Calculated properties

r2SCAN+rVV10 gives HfTa2Te2 in I4mm a volume of the conventional unit cell (10 atoms) of 230.0 Å³.
PBEsol gives Ti3Zn2Sn in P4/mmm a volume of the conventional unit cell (6 atoms) of 96.93 Å³.
r2SCAN gives Cs2SnBrI3 in I4mm a volume of the conventional unit cell (14 atoms) of 726.0 Å³.
SevenNet-l3i5 (machine-learned potential) predicts that TlO4Cl in F-43m has a volume of the conventional unit cell of 471.3 Å³ and a number of formula units Z of 4.
r2SCAN gives K2CaMg5Si8O22(OH)2 in C2 a volume of the conventional unit cell of 938.3 Å³, a number of formula units Z of 2 and a volume per atom of 11.17 Å³.
MACE-MPA-0 (machine-learned potential) gives Nb4VC5 in R-3m a volume of the conventional unit cell (hexagonal axes) of 328.9 Å³ and a number of formula units Z of 3.
r2SCAN+rVV10 predicts that Ni3Al2 in Fdd2 has a volume of the conventional unit cell of 458.4 Å³ and a number of atoms in the cell of 40.
PBE predicts that KGdZnS3 in Cmcm has a volume of the conventional unit cell of 619.9 Å³ and a number of formula units Z of 4.
r2SCAN predicts that 6H-perovskite Ba3ZnSb2O9 has a volume of the conventional unit cell of 431.7 Å³, a number of formula units Z of 2 and a volume per atom of 14.39 Å³.
MACE-MPA-0 (machine-learned potential) predicts that Ag3POS3 in Cm has a volume of the conventional unit cell of 338.9 Å³ and a number of atoms in the cell of 16.
PBEsol+U gives scheelite-type calcium molybdate in I4_1/a a volume of the conventional unit cell (24 atoms) of 305.0 Å³ and a volume per atom of 12.71 Å³.
r2SCAN gives TiTa2C3 in P-3m1 a volume of the conventional unit cell (6 atoms) of 65.09 Å³ and a volume per atom of 10.85 Å³.